Computed values

Formula	Symmetry	Method	Result
A15 Cr3Os	-	SCAN	unit cell volume (8 atoms) 95.73 Å³
orthorhombic VIr	-	SG4	unit cell volume 107.1 Å³; number of atoms in the cell 8
trigonal Ga4Al2Sb3P3	#156	r2SCAN meta-GGA	unit cell volume (12 atoms) 295.5 Å³; volume per atom 24.63 Å³
tetragonal MgYPtGe2	#119	LDA+U	unit cell volume (10 atoms) 178.7 Å³
trigonal Ge2Si3C3Sn2	#156	rev-vdW-DF2	unit cell volume (10 atoms) 166.7 Å³
hcp Zn	-	DFT-LDA	unit cell volume (2 atoms) 27.11 Å³
In5GaS8	I-4	DFT (PBEsol)	unit cell volume 637.3 Å³; number of formula units Z 2
BF3	P63/m	rev-vdW-DF2	unit cell volume 109.8 Å³; number of atoms in the cell 8
orthorhombic Na5InO4	#59	DFT (PBE)	unit cell volume 317.6 Å³; number of atoms in the cell 20
Cd2HgO3	C2/m	MACE-MPA-0 (machine-learned potential)	unit cell volume 339.4 Å³; number of atoms in the cell 24; volume per atom 14.14 Å³
trigonal Sn4Te5	#164	r²SCAN+rVV10	unit cell volume (Z = 1) 286.3 Å³
cubic Ca2Co20CuB6	#225	r2SCAN meta-GGA	unit cell volume 1206 Å³; number of atoms in the cell 116
orthorhombic Ba2Zn4Al2SiGe	#38	HSE06 hybrid DFT	unit cell volume 439.7 Å³; number of formula units Z 2
cubic MgK2ZnH6	#225	MS-PBEl	unit cell volume 501.2 Å³; number of formula units Z 4
rhombohedral InTlCl6	#148	DFT (PBEsol)	unit cell volume (hexagonal axes, 24 atoms) 601.7 Å³
orthorhombic GaOF	#31	r2SCAN meta-GGA	unit cell volume 62.82 Å³; number of atoms in the cell 6
C20H13BrO2S	P-1	r²SCAN+rVV10	unit cell volume (74 atoms) 771.8 Å³
NbMoAl10	R-3	r2SCAN meta-GGA	unit cell volume (hexagonal axes, 36 atoms) 559.2 Å³; volume per atom 15.53 Å³
tetragonal Cd2SeS	#123	DFT (PBEsol)	unit cell volume (4 atoms) 84.60 Å³
rhombohedral ScZrB2	#160	r2SCAN meta-GGA	unit cell volume (hexagonal axes) 166.1 Å³; number of atoms in the cell 12
orthorhombic TiNi2	#71	r2SCAN meta-GGA	unit cell volume (Z = 2) 73.05 Å³
trigonal CsRb3IrCuC4	#156	DFT (PBEsol)	unit cell volume (10 atoms) 261.4 Å³
Ba8Pt8Te8SO47	P1	r²SCANh	unit cell volume 1116 Å³; number of formula units Z 1
RuNiGeSi	P21	r2SCAN meta-GGA	unit cell volume 101.6 Å³; number of atoms in the cell 8
fcc Pt	-	SevenNet-0 (machine-learned potential)	unit cell volume 63.00 Å³; number of atoms in the cell 4; volume per atom 15.75 Å³
tetragonal GeS2	#122	PBE+D3(BJ)	unit cell volume (Z = 4) 277.3 Å³
monoclinic Tl2Ag2ThTe4	#12	r²SCAN+rVV10	unit cell volume (Z = 2) 567.0 Å³
triclinic Pr5C2Cl9	#2	r²SCAN+rVV10	unit cell volume (Z = 2) 761.0 Å³; volume per atom 23.78 Å³
tetragonal Cs2RbTaSe8	#121	DFT-LDA	unit cell volume (24 atoms) 725.0 Å³
monoclinic In5Se	#8	MACE-MPA-0 (machine-learned potential)	unit cell volume 338.2 Å³; number of atoms in the cell 12
Mg2Zn2Ta2O9	P-3c1	r2SCAN meta-GGA	unit cell volume 324.6 Å³; number of atoms in the cell 30; volume per atom 10.82 Å³
In2HfSiO7	Cm	DFT (PBEsol)	unit cell volume (Z = 2) 297.5 Å³